Simulation summary

crystal	space group	case	method	remark	result
phosphorus-doped MoS2 with a dopant concentration of 10^17.85 cm⁻³, grown at 635 °C and anion share 0.65	-	-	VASP (PBEsol with hybrid band edges)	in holes, at the solubility limit	log10 doping limit (cm⁻³) 15.82
PtNiGe2	Pmc2_1	+1.2% [010] uniaxial strain	PET-OMat-S (machine-learned potential)	-	E_strain 0.761 meV per atom; uniaxial stress (tension positive) 1.287 GPa
Tl2TiF6	P-3m1	-	PBE0	-	net magnetic moment μ 0.00 μB per atom
TlFeO2	R32	-	r2SCAN+U	-	crystallographic density D_x 7.52 g/cm3; decomposition energy ΔE_d (compound minus competing phases) -20 meV per atom